compound & functional & remark & result \\
\hline
Ge$_{20}$Sb$_{22}$Te$_{27}$Se$_{31}$ glass (at.%) & r²SCAN with HSE06's shift & a learned potential made the glass; this method failed a lab check: Tauc gap, between like materials & computed E$_{Tauc}$ 0.797 eV \\
Ge$_{22}$As$_{42}$Se$_{36}$ glass (at.%) & r²SCAN with HSE06's shift & a learned potential made the glass; this method failed a lab check: Tauc gap, between like materials & computed E$_{Tauc}$ 1.043 eV \\
amorphous Al76Ta24 oxide & r²SCAN with HSE06's shift & a learned potential made the glass & computed E$_{Tauc}$ 5.127 eV; optical constant n at 633 nm 1.822 \\
(Al$_2$O$_3$)$_{0.515}$(MgO)$_{0.333}$(SiO$_2$)$_{0.152}$ glass & r²SCAN with HSE06's shift & a learned potential made the glass & computed E$_{Tauc}$ 5.36 eV; optical constant n at 633 nm 1.655 \\